Calculated properties

Calculations on Ca2Rh5InP2 (P4/mbm) with r²SCAN yield an energy above hull of 0.0 meV/atom, a cohesive energy of 4.93 eV/atom, a states at Fermi level of 0.25 per eV per atom, an unenhanced Sommerfeld coefficient of 5.9 mJ/(mol K²) and a density of 7.84 g/cm³.
Calculations on GdCu$_{2}$Ge$_{2}$ (I4/mmm, No. 139) with r²SCAN yield an energy above hull of 0.0 meV/atom, a cohesive energy of 4.46 eV/atom, a states at Fermi level of 0.23 per eV per atom, an unenhanced Sommerfeld coefficient of 2.75 mJ/(mol K²) and a density of 8.45 g/cm³.
Calculations on Sc$_{6}$BBi$_{2}$ (Fm-3m, No. 225) with r²SCAN yield an energy above hull of 76 meV/atom, a cohesive energy of 4.40 eV/atom, a states at Fermi level of 0.65 per eV per atom, an unenhanced Sommerfeld coefficient of 13.86 mJ/(mol K²), a density of 5.84 g/cm³ and a formation energy with spin-orbit coupling of -0.487 eV/atom.
Calculations on V$_{11}$Al (Immm, No. 71) with r²SCAN yield an energy above hull of 16 meV/atom, a cohesive energy of 4.66 eV/atom, a states at Fermi level of 1.25 per eV per atom, an unenhanced Sommerfeld coefficient of 35.3 mJ/(mol K²) and a density of 5.94 g/cm³.